Computed values

DFT (r2SCAN) gives VSrF₆ (space group R-3m) a formation energy from the elements of -3.59 eV/atom.
DFT (r2SCAN) gives Ir₃RhHf₄ (space group I4/mmm) an electric field gradient Vzz at Hf of -9.52 ×10²¹ V/m², a magnitude of the Hf quadrupole coupling constant of 776 MHz, a highest Hf NQR frequency of 156 MHz, an electric field gradient Vzz at Rh of 0.96 ×10²¹ V/m² and a quadrupole asymmetry parameter for rhodium of 0.00.